First-principles data

We ran MACE-MPA-0 (machine-learned potential) on Pb3Se2Sn2Te3 (space group R3m, #160) (uniaxially strained by -1.6% along [1-100]) and found that its lowest zone-centre optic mode frequency (negative when imaginary) is 26.32 cm⁻¹.
We ran r2SCAN on Sc3IrC4 (space group Immm) and found that its total DOS at the Fermi energy calculated with SOC is 0.29 per eV per atom and its E_coh with spin-orbit coupling is 6.73 eV/atom.
When Nb3Cr intermetallic (space group Immm, #71) is calculated with r2SCAN, the lowest zone-centre optic mode frequency (negative when imaginary) is 163.1 cm⁻¹.
We ran r2SCAN+rVV10 on potassium lithium thorium selenide (K2Li2ThSe4) (space group C2/m, #12) and found that its 3p orbital population per K atom (occupied states) is 6.0, its centroid of the occupied K 3p PDOS (E_VBM = 0) is -13.06 eV, its 6d orbital population per Th atom (occupied states) is 2.3, its 5f orbital population per Th atom (occupied states) is 0.6, its centroid of the occupied Th 5f PDOS (E_VBM = 0) is -0.71 eV and its 4p orbital population per Se atom (occupied states) is 4.9.
When RhCu4 (space group I4/mmm) is calculated with r2SCAN, the formation energy per atom is 0.05 eV/atom.
When YMgZn4 intermetallic (space group F-43m, #216) is calculated with r2SCAN, the small-sphere absorption in water over the 400–700 nm range is 12 μm²/μm³ and the small-sphere absorption in water over the 700–1350 nm range is 2.8 μm²/μm³.
When barium copper uranium oxide (Ba2CuUO6) (space group I4/mmm, #139) is calculated with r2SCAN+U, the convex hull distance ΔE_hull is 16 meV atom⁻¹, the mass density is 7.50 g cm⁻³ and the ΔEf with SOC is -2.947 eV/atom.
We ran r2SCAN with HSE06 band edges on the point defect Co_Sc in ordered Sc2Se0.5S2.5 (space group C2/m, #12) (Wyckoff 4i, x = 0.18, y = 0, z = 0.12, growth conditions giving the defect its lowest formation energy) and found that its defect formation energy of the +4 charge state for EF at the valence band edge is 1.81 eV, its defect formation energy of the +3 charge state for EF at the valence band edge is 1.45 eV, its defect formation energy of the +2 charge state for EF at the valence band edge is 1.03 eV, its defect formation energy of the +1 charge state for EF at the valence band edge is 1.03 eV and its defect formation energy of the 0 charge state for EF at the valence band edge is 1.31 eV.
We ran LDA on MoRu2Si (space group P4/mmm) and found that its density of electronic states g(E) within roughly 0.4 eV on either side of the Fermi level is 0.626 states/eV per atom.
We ran r2SCAN+U+rVV10 on FeSi2O6 (space group C2/c) and found that its magnetization M is 0.00 μ_B/atom.
We ran HSE06 on gallium uranium chloride (GaUCl6) (space group C2/m, #12) and found that its calculated band-gap energy is 2.26 eV.
We ran r2SCAN on sodium protactinium hafnium sulfide (Na4PaHf3S8) (space group R-3m, #166) and found that its density of electronic states at εF is 0.30 per eV per atom.